Computed values

GaAl₃SrBaO₈ in P3, no. 143 / PBEsol (remark: doubtful: the cell and its end members may not have kept one structure) / mixing energy relative to BaSrAl₄O₈ and BaSrGa₄O₈ in the P3̄1m structure 1.038 meV atom⁻¹